Computed values

| Crystal | Space group | Functional | Result | experimental value |
|---|---|---|---|---|
| NaCdP | Pnma | r²SCAN | density 4.41 g/cm³; energy above competing phases -96 meV/atom; cohesive energy 2.30 eV/atom | - |
| Cu$_{4}$ICl$_{3}$ | P$\bar{4}$3m, No. 215 | GGA-PBEsol | density 4.971 g/cm³; mean distance to the nearest neighbour 2.340 Å; lattice constant a 5.461 Å; mean distance from I to its 4 nearest neighbours 2.543 Å; mean distance from Cl to its 4 nearest neighbours 2.311 Å | - |
| KAcTe$_{2}$ | P6$_{3}$/mmc, No. 194 | GGA-PBEsol | density 5.29 g/cm³ | - |
| Mg$_{3}$BiSb | P3m1, No. 156 | r²SCAN | density 4.96 g/cm³; energy above competing phases 16 meV/atom; cohesive energy 2.40 eV/atom | - |
| gamma-silver sulfide iodide | - | rev-vdW-DF2 | density 6.92 g/cm³; energy above competing phases 26 meV/atom | Ag3SI (β, Pm-3m): density 6.86 g/cm³ (single crystal, measured density) |
| α-lead tin fluoride | - | r²SCAN | density 6.84 g/cm³; energy above competing phases 4 meV/atom; cohesive energy 4.09 eV/atom | density 6.57 g/cm³ (tetragonal, X-ray density) |
| SrZnSbH | P3m1 | r²SCAN | density 5.36 g/cm³; cohesive energy 2.79 eV/atom | - |
| LiRhSe$_{2}$ | P$\bar{3}$m1, No. 164 | optB86b-vdW | density 6.23 g/cm³; energy above competing phases -10 meV/atom | - |
| La$_{3}$BiO$_{4}$F$_{4}$ | P$\bar{4}$3m, No. 215 | r²SCAN | density 6.75 g/cm³; energy above competing phases 78 meV/atom; cohesive energy 5.95 eV/atom | - |
| ZrBrCl | C2/m | r²SCAN | density 4.50 g/cm³; energy above competing phases 15 meV/atom; cohesive energy 4.49 eV/atom | - |
| LiTa$_{2}$W$_{2}$B$_{5}$ | P$\bar{1}$, No. 2 | GGA-PBE | density 12.39 g/cm³; cohesive energy 7.06 eV/atom; states at Fermi level 0.32 per eV per atom | - |
| SbBr$_{2}$F | I$\bar{4}$, No. 82 | PBE+D3 | density 3.79 g/cm³ | - |